Simulation summary

r2SCAN meta-GGA gives Ba2TaO3N in Cmcm an electrons per atom (filled shells, N 2p) of 4.3 and a band centre from the valence band top (filled shells, N 2p) of -2.22 eV.